Simulation summary

Formula	Symmetry	Theory	Result
alpha-cristobalite aluminum phosphate	-	DFT-LDA	conventional cell volume (24 atoms) 343.4 Å³
HfTe<sub>4</sub>	P4/mcc, No. 124	r2SCAN+rVV10	unit cell volume (10 atoms) 312.7 Å³
InSnAsSe	R3m, No. 160	HSE	volume of the conventional unit cell (hexagonal axes, 12 atoms) 379.4 Å³
Fe4IrCd5	P4/mmm	GGA-PBEsol	conventional cell volume 155.1 Å³; number of formula units Z 1; volume per atom 15.51 Å³